DFT results

DFT-r2SCAN gives Li2 O3 Zr1 (Cmcm, no. 63) a D_calc of 4.26 g/cc, an E_hull (compound itself excluded from the hull) of 27 meV per atom and an energy of cohesion of 5.83 eV/atom. When Li2 O3 Zr1 (C2/c) is measured, the density is 4.15 g/cm³.
DFT-PBEsol predicts that Ge2 Mn1 Ni1 Y1 (F222, no. 22) has a D_calc of 7.144 g/cc, a mean NN distance of 2.519 Å, an average nearest-neighbor distance around Mn (CN = 4) of 2.379 Å and an average nearest-neighbor distance around Ni (CN = 4) of 2.379 Å.
DFT-r2SCAN gives As4 Mg1 (P4₁2₁2, no. 92) a D_calc of 4.60 g/cc and an energy of cohesion of 2.93 eV/atom. In experiments on it, the density is 4.62 g/cm³.
DFT-r2SCAN predicts that Cu5 Ga2 Ni3 Zn5 (P4mm, no. 99) has a D_calc of 8.53 g/cc, an energy of cohesion of 3.26 eV/atom and an electronic density of states at the Fermi level N(E_F) of 0.386 per eV per atom.
DFT-r2SCAN predicts that S1 Si1 Ti1 (Pnma, no. 62) has a D_calc of 3.96 g/cc, an E_hull (compound itself excluded from the hull) of 280 meV per atom, an energy of cohesion of 4.92 eV/atom and an electronic density of states at the Fermi level N(E_F) of 0.25 per eV per atom.
DFT-r2SCAN gives C1 N1 Sc1 Zr1 (R3m, no. 160) a D_calc of 5.45 g/cc, an E_hull (compound itself excluded from the hull) of 108 meV per atom, an energy of cohesion of 7.01 eV/atom and an electronic density of states at the Fermi level N(E_F) of 0.08 per eV per atom.
DFT-r2SCAN predicts that Hf1 O10 Si1 Zr3 (R3m, no. 160) has a D_calc of 6.866 g/cc, a mean NN distance of 2.068 Å, a cell parameter a of 3.580 Å, a c-axis length of 41.86 Å and an average Si-site bond length (8 nearest neighbors) of 2.022 Å.
r2SCAN+rVV10 gives Bi2 K1 (P4/nmm, no. 129) a D_calc of 6.01 g/cc, an energy of cohesion of 2.25 eV/atom and an electronic density of states at the Fermi level N(E_F) of 0.29 per eV per atom.
r2SCAN+rVV10 gives melt-quenched amorphous Nb₀.₅₄Ta₀.₄₆O₂.₅ (remark: a learned potential made the glass) a material density of 5.726 g/cc, a modulus of elasticity of 80.994 GPa, a mean coordination of the cations of 5.661, a mean bond distance of 1.958 Å and a formation energy per atom of -2.923 eV/atom.
DFT-r2SCAN predicts that Cu2 Ge1 Te4 Zn1 (Aem2, no. 39) has a D_calc of 5.914 g/cc, a mean NN distance of 2.578 Å, a cell parameter a of 8.521 Å, a b-axis lattice constant of 8.518 Å and a c-axis length of 12.00 Å. Experimentally, Cu2 Ge1 Te4 Zn1 (stannite, I-42m) has a density of 6.067 g/cm³ (300 K, X-ray).
r2SCAN+rVV10 gives Bi2 In6 Pt1 (P6̄2m, no. 189) (remark: elastically unstable) a D_calc of 9.21 g/cc.
r2SCAN+U predicts that MgMnTi2O6 (R3) has a D_calc of 4.26 g/cc and an E_hull (compound itself excluded from the hull) of 3 meV per atom.
DFT-r2SCAN gives Ga2 Mg1 O6 Sn1 (Pna2₁, no. 33) a D_calc of 5.75 g/cc and an energy of cohesion of 4.97 eV/atom.
r2SCAN+rVV10 predicts that melt-quenched amorphous Sb₄₁Se₂₈Te₃₁ (remark: a learned potential made the glass) has a material density of 5.62 g/cc.
DFT-r2SCAN predicts that MgHfO3 (R3c) has a D_calc of 7.33 g/cc and an energy of cohesion of 6.76 eV/atom.
DFT-r2SCAN predicts that Al2 Be1 N4 Si1 (I4̄2m, no. 121) has a D_calc of 3.25 g/cc, an E_hull (compound itself excluded from the hull) of 50 meV per atom and an energy of cohesion of 5.82 eV/atom.
r2SCAN+rVV10 gives I1 Pd1 Te1 (P4₂/mmc, no. 131) a D_calc of 6.79 g/cc, an E_hull (compound itself excluded from the hull) of -36 meV per atom, an energy of cohesion of 3.12 eV/atom and an electronic density of states at the Fermi level N(E_F) of 0.31 per eV per atom.
DFT-r2SCAN predicts that F8 S1 (C2/c, no. 15) has a D_calc of 2.41 g/cc, an E_hull (compound itself excluded from the hull) of 4 meV per atom and an energy of cohesion of 2.61 eV/atom.
r2SCAN+rVV10 predicts that melt-quenched amorphous Si₀.₆₁Al₀.₂₇B₀.₁₂O₁.₈₀₅ (remark: a learned potential made the glass) has a material density of 2.29 g/cc.
DFT-r2SCAN gives Fe1 Ni9 Zn2 (P4/mmm, no. 123) a D_calc of 9.009 g/cc, a mean NN distance of 2.481 Å, a cell parameter a of 3.534 Å, a c-axis length of 10.55 Å and an average Zn-site bond length (12 nearest neighbors) of 2.504 Å.
r2SCAN+rVV10 predicts that LaYNiS5 (Pmc21) has a D_calc of 4.73 g/cc, an E_hull (compound itself excluded from the hull) of 113 meV per atom, an energy of cohesion of 5.23 eV/atom and an electronic density of states at the Fermi level N(E_F) of 0.15 per eV per atom.
r2SCAN+rVV10 gives As3 K1 Sn3 (Pnma, no. 62) a D_calc of 5.08 g/cc, an E_hull (compound itself excluded from the hull) of -30 meV per atom and an energy of cohesion of 3.25 eV/atom.
DFT-r2SCAN predicts that a-B₂₆Co₄₀Fe₂₉Ta₅ (remark: a learned potential made the glass) has a material density of 8.56 g/cc.
DFT-r2SCAN predicts that F5 Rb1 Th1 (Pbcm, no. 57) has a D_calc of 5.92 g/cc, an E_hull (compound itself excluded from the hull) of 25 meV per atom and an energy of cohesion of 5.64 eV/atom.